Computed values

1. Y<sub>2</sub>Pd<sub>4</sub>GaAl<sub>3</sub> (No. 115): r²SCAN nearest-neighbour bond length d(Pd–Al) 2.42 Å, nearest-neighbour bond length d(Pd–Ga) 2.52 Å, nearest-neighbour bond length d(Y–Pd) 3.23 Å
2. Ni21Ge2B6 (Fm-3m): r²SCAN nearest-neighbour bond length d(Ni–B) 2.06 Å, nearest-neighbour bond length d(Ni–Ge) 2.35 Å, smallest nickel–nickel separation d<sub>min</sub> 2.40 Å
3. Mg<sub>4</sub>Pt<sub>2</sub>Ga<sub>3</sub> (No. 12): r²SCAN nearest-neighbour bond length d(Pt–Ga) 2.58 Å, nearest-neighbour bond length d(Mg–Pt) 2.68 Å
4. TlAuTc<sub>2</sub>O<sub>8</sub> (No. 12): r2SCAN+rVV10 nearest-neighbour bond length d(Tc–O) 1.70 Å, nearest-neighbour bond length d(Au–O) 2.24 Å, nearest-neighbour bond length d(Tl–O) 2.73 Å
5. Sr<sub>2</sub>Au<sub>6</sub>Zn<sub>3</sub> (No. 167): r²SCAN nearest-neighbour bond length d(Au–Zn) 2.62 Å, nearest-neighbour bond length d(Sr–Au) 3.25 Å
6. SrMg<sub>4</sub>Sn<sub>3</sub> (No. 123): r²SCAN smallest tin–tin separation d<sub>min</sub> 2.86 Å, nearest-neighbour bond length d(Mg–Sn) 2.89 Å, nearest-neighbour bond length d(Sr–Sn) 3.68 Å
7. C<sub>16</sub>H<sub>24</sub>N<sub>2</sub>NiO<sub>14</sub>S<sub>2</sub> (No. 2): r2SCAN+rVV10 nearest-neighbour bond length d(Ni–O) 2.02 Å
8. C<sub>3</sub>S<sub>8</sub> (No. 2): r2SCAN+rVV10 smallest carbon–carbon separation d<sub>min</sub> 1.37 Å, nearest-neighbour bond length d(C–S) 1.65 Å, smallest sulfur–sulfur separation d<sub>min</sub> 2.06 Å
9. Sb<sub>3</sub>O<sub>4</sub>F (No. 9): r²SCAN nearest-neighbour bond length d(Sb–O) 1.96 Å, nearest-neighbour bond length d(Sb–F) 2.03 Å
10. La<sub>2</sub>Ni<sub>4</sub>IrGe<sub>3</sub> (No. 115): r²SCAN nearest-neighbour bond length d(Ni–Ge) 2.40 Å, nearest-neighbour bond length d(Ni–Ir) 2.45 Å, nearest-neighbour bond length d(La–Ni) 3.16 Å
11. Pa<sub>2</sub>N<sub>2</sub>S (No. 164): r²SCAN nearest-neighbour bond length d(Pa–N) 2.27 Å, nearest-neighbour bond length d(Pa–S) 2.93 Å
12. C<sub>22</sub>H<sub>12</sub>N<sub>2</sub> (No. 14): r2SCAN+rVV10 nearest-neighbour bond length d(C–H) 1.08 Å, smallest carbon–carbon separation d<sub>min</sub> 1.22 Å, nearest-neighbour bond length d(C–N) 1.32 Å
13. Sn<sub>3</sub>SeS<sub>2</sub> (No. 164): r2SCAN+rVV10 nearest-neighbour bond length d(Sn–S) 2.90 Å, nearest-neighbour bond length d(Sn–Se) 2.98 Å
14. hexagonal SmPO<sub>4</sub>: r²SCAN nearest-neighbour bond length d(P–O) 1.54 Å, nearest-neighbour bond length d(Sm–O) 2.38 Å
15. Cs<sub>2</sub>MnBr<sub>4</sub> (No. 62): r2SCAN+U+rVV10 nearest-neighbour bond length d(Mn–Br) 2.49 Å, nearest-neighbour bond length d(Cs–Br) 3.59 Å
16. C9H12N4S2 (Fdd2): r2SCAN+rVV10 nearest-neighbour bond length d(C–H) 1.08 Å, nearest-neighbour bond length d(C–N) 1.36 Å, nearest-neighbour bond length d(C–S) 1.68 Å